Computed values

[hybrid DFT (HSE06)] Pb₃Sr₂O₈ (C2/m, #12), lattice fixed to that of Sr₂Sn₃O₈: mean nearest-neighbour distance = 2.161 angstrom, average distance from the Pb site to its 6 nearest neighbors = 2.144 angstrom
[DFT (r2SCAN)] Ru₂YP₂ (I4/mmm, #139), lattice fixed to that of ScRu₂P₂: mean nearest-neighbour distance = 2.441 angstrom, average distance from the Y site to its 16 nearest neighbors = 3.044 angstrom
[DFT (r2SCAN)] Fe5Pt (R-3m), (11-20) surface, 7.7 Å film (remark: not the ground state): mean nearest-neighbour distance = 2.395 angstrom, distance between the top and bottom atomic planes of the slab = 6.034 angstrom, shortest interatomic contact = 2.383 angstrom
[DFT (r2SCAN)] Al₂CuAsSe₂ (I4̄m2, #119), (100) surface, slab thickness = 3.9 Å: mean nearest-neighbour distance = 2.359 angstrom, distance between the top and bottom atomic planes of the slab = 4.324 angstrom, shortest interatomic contact = 2.330 angstrom
[r2SCAN+rVV10] W₄NbS₈Se₂ (Cm, #8), freestanding sheet, thickness 1 layer: mean nearest-neighbour distance = 2.423 angstrom, thickness between the outermost atoms = 3.472 angstrom, lattice parameter a = 3.236 angstrom, cell length b = 28.03 angstrom
[DFT (r2SCAN)] IrTaGe (P6̄m2, #187), lattice fixed to that of HfIrGe: mean nearest-neighbour distance = 2.641 angstrom, average distance from the Ta site to its 14 nearest neighbors = 2.943 angstrom
[r2SCAN+rVV10] Ga₅Sb₃N₇As (P3m1, #156), lattice fixed to that of Ga₅Al₃N₇As: mean nearest-neighbour distance = 1.953 angstrom, average distance from the Sb site to its 4 nearest neighbors = 2.204 angstrom
[rVV10] Co2CrSe4 (P-42m), on the lattice of Co2CrS4: mean nearest-neighbour distance = 2.283 angstrom, average distance from the Se site to its 3 nearest neighbors = 2.286 angstrom
[DFT (r2SCAN)] Nb₂VCN₂ (Amm2, #38), lattice fixed to that of TaNb₂CN₂: mean nearest-neighbour distance = 2.216 angstrom, average distance from the V site to its 6 nearest neighbors = 2.205 angstrom
[DFT (PBEsol)] Ti2Co (I4/mmm), (101) surface, 11.3 Å film: mean nearest-neighbour distance = 2.446 angstrom, distance between the top and bottom atomic planes of the slab = 10.23 angstrom, shortest interatomic contact = 2.303 angstrom
[DFT (r2SCAN)] KIrS2 (R3m), (11-20) surface, 12.9 Å film: mean nearest-neighbour distance = 2.519 angstrom, distance between the top and bottom atomic planes of the slab = 12.38 angstrom, shortest interatomic contact = 2.251 angstrom
[DFT (r2SCAN)] SnPbO₃ (R3̄, #148), +4.5% uniaxial deformation along [11̄00], cell otherwise fixed: mean nearest-neighbour distance = 2.118 angstrom, d_min(Pb–first shell) = 2.274 angstrom, longest Pb bond length in the first coordination shell = 2.304 angstrom
[DFT (r2SCAN)] InAl₂Y₆Mg₃ (Immm, #71), under +4.5% shear between [010] and [001]: mean nearest-neighbour distance = 3.127 angstrom, d_min(Mg–first shell) = 3.122 angstrom, longest Mg bond length in the first coordination shell = 3.299 angstrom
[DFT (r2SCAN)] Ga3Al2P4Sb (R3m), -2.25% biaxial strain in the (11-20) plane, other dimensions held: mean nearest-neighbour distance = 2.345 angstrom, d_min(Ga–first shell) = 2.310 angstrom, longest Ga bond length in the first coordination shell = 2.585 angstrom
[DFT (r2SCAN)] Ag₄Lu (I4/m, #87), (101) surface, slab thickness = 10.5 Å: mean nearest-neighbour distance = 2.882 angstrom, distance between the top and bottom atomic planes of the slab = 9.678 angstrom, shortest interatomic contact = 2.841 angstrom
[DFT (r2SCAN)] ordered Zr₀.₆Ti₀.₄N (Immm, #71), (010) surface, slab thickness = 8.9 Å: mean nearest-neighbour distance = 2.140 angstrom, distance between the top and bottom atomic planes of the slab = 6.928 angstrom, shortest interatomic contact = 2.023 angstrom
[DFT (r2SCAN)] monoclinic ScOF, (010) surface, slab thickness = 5.1 Å: mean nearest-neighbour distance = 1.961 angstrom, distance between the top and bottom atomic planes of the slab = 4.081 angstrom, shortest interatomic contact = 1.864 angstrom
[DFT (r2SCAN)] TiCrP (P-62m), +2.4% biaxial strain in the (0001) plane, other dimensions held: mean nearest-neighbour distance = 2.433 angstrom, d_min(Cr–first shell) = 2.314 angstrom, longest Cr bond length in the first coordination shell = 2.873 angstrom
[DFT (PBEsol)] AlSb (Cm), (010) surface, 6.4 Å film: mean nearest-neighbour distance = 2.635 angstrom, distance between the top and bottom atomic planes of the slab = 6.242 angstrom, shortest interatomic contact = 2.532 angstrom
[hybrid DFT (HSE06)] ordered GaTa₀.₂₅Nb₀.₇₅O₄ (C2, #5), -3.6% uniaxial deformation along [001], cell otherwise fixed: mean nearest-neighbour distance = 1.895 angstrom, d_min(Nb–first shell) = 1.873 angstrom, longest Nb bond length in the first coordination shell = 2.140 angstrom
[DFT (r2SCAN)] CsRbNbCl4Br2 (I-4m2), +3% uniaxial strain along [001], other dimensions held: mean nearest-neighbour distance = 2.737 angstrom, d_min(Cs–first shell) = 3.686 angstrom, longest Cs bond length in the first coordination shell = 3.736 angstrom
[DFT (r2SCAN)] Sc₆As₅Se (C2/m, #12), (010) surface, slab thickness = 17.2 Å: mean nearest-neighbour distance = 2.682 angstrom, distance between the top and bottom atomic planes of the slab = 15.71 angstrom, shortest interatomic contact = 2.592 angstrom
[DFT (r2SCAN)] In₃Pd₂ (P3̄m1, #164), biaxially strained by -2.4% in the (0001) plane, cell otherwise fixed: mean nearest-neighbour distance = 2.715 angstrom, longest In bond length in the first coordination shell = 3.243 angstrom
[DFT (r2SCAN)] ordered Hf₁.₅Zr₀.₅Al (P3̄m1, #164), lattice fixed to that of Hf₃NbAl₂: mean nearest-neighbour distance = 2.803 angstrom, average distance from the Zr site to its 14 nearest neighbors = 3.086 angstrom
[DFT (r2SCAN)] AgBa₂As (Fm3̄m, #225), lattice fixed to that of Sr₂AgAs: mean nearest-neighbour distance = 3.318 angstrom, average distance from the Ba site to its 8 nearest neighbors = 3.318 angstrom
[DFT (r2SCAN)] PbInZn₄Si₂As₈ (Amm2, #38), +2% uniaxial deformation along [010], cell otherwise fixed: mean nearest-neighbour distance = 2.438 angstrom, d_min(In–first shell) = 2.646 angstrom, longest In bond length in the first coordination shell = 2.664 angstrom
[DFT (r2SCAN)] Ru₆NbHf₅ (Immm, #71), (001) surface, slab thickness = 6.8 Å: mean nearest-neighbour distance = 2.707 angstrom, distance between the top and bottom atomic planes of the slab = 4.591 angstrom, shortest interatomic contact = 2.624 angstrom
[DFT (r2SCAN)] Sn₄Sr (Cmcm, #63), (110) surface, slab thickness = 4.6 Å: mean nearest-neighbour distance = 3.113 angstrom, distance between the top and bottom atomic planes of the slab = 3.295 angstrom, shortest interatomic contact = 2.899 angstrom
[DFT (r2SCAN)] ZnPb₂Ge₂O₇ (P4̄2₁m, #113), lattice fixed to that of Ca₂ZnGe₂O₇: mean nearest-neighbour distance = 1.836 angstrom, average distance from the Pb site to its 8 nearest neighbors = 2.646 angstrom
[DFT (r2SCAN)] YSc4N5 (C2/m), (100) surface, 18.6 Å film: mean nearest-neighbour distance = 2.175 angstrom, distance between the top and bottom atomic planes of the slab = 17.29 angstrom, shortest interatomic contact = 2.015 angstrom
[hybrid DFT (HSE06)] VLuPO (Pmma, #51), biaxially strained by +2% in the (100) plane, cell otherwise fixed: mean nearest-neighbour distance = 2.271 angstrom, d_min(Lu–first shell) = 2.140 angstrom, longest Lu bond length in the first coordination shell = 2.140 angstrom